Calculated properties

crystal & space group & theory & result \\
\hline
I2 Nb1 Te2 & C2/m & vdW-DF-cx & exfoliation energy (E$_{exf}$) 17.5 meV Å⁻² \\
Se1 Te1 W1 & P6$_3$mc & r2SCAN+D4 & exfoliation energy (E$_{exf}$) 21.9 meV Å⁻² \\
Br6 Hg1 Pb2 & C2/m & optB86b-vdW & exfoliation energy (E$_{exf}$) 14.7 meV Å⁻² \\
ZrPCl & Pmmn & vdW-DF3-opt2 & exfoliation energy (E$_{exf}$) 17.4 meV Å⁻² \\
2H-MoTe2 & P63/mmc & r2SCAN+D4 & exfoliation energy (E$_{exf}$) 19.8 meV Å⁻² \\
niobium oxydiiodide (NbOI$_2$) & C2 & r2SCAN+rVV10 & exfoliation energy (E$_{exf}$) 15.9 meV Å⁻² \\
CdI2-type germanium(II) iodide & P$\bar{3}$m1 & r2SCAN+rVV10 & exfoliation energy (E$_{exf}$) 13.4 meV Å⁻² \\
B2 C13 N2 & Pc & r2SCAN+rVV10 & exfoliation energy (E$_{exf}$) 22.4 meV Å⁻² \\
niobium dioxide bromide (NbO$_2$Br) & Ama2 & r2SCAN+rVV10 & exfoliation energy (E$_{exf}$) 15.5 meV Å⁻²; monolayer electron affinity 5.50 eV \\
As1 Te2 Zr2 & R$\bar{3}$m & vdW-DF-cx & exfoliation energy (E$_{exf}$) 28.3 meV Å⁻² \\
I1 Ir1 Te1 & C2/m & r2SCAN+rVV10 & exfoliation energy (E$_{exf}$) 17.8 meV Å⁻² \\
Al2 Ga2 S5 Se1 & P2/m & optB86b-vdW & exfoliation energy (E$_{exf}$) 19.9 meV Å⁻² \\
vanadium(III) oxide bromide (VOBr) & R$\bar{3}$m & r2SCAN+rVV10 & exfoliation energy (E$_{exf}$) 17.9 meV Å⁻² \\
zirconium silicon telluride (ZrSiTe) & P4/nmm & r2SCAN+D4 & exfoliation energy (E$_{exf}$) 21.1 meV Å⁻²; exfoliation energy without dispersion correction 8.3 meV Å⁻² \\
bismuth tellurium iodide (BiTeI) & P3m1 & r2SCAN+rVV10 & exfoliation energy (E$_{exf}$) 15.2 meV Å⁻² \\
H1 S2 Ta1 & P3m1 & PBE & exfoliation energy (E$_{exf}$) 37.5 meV Å⁻² \\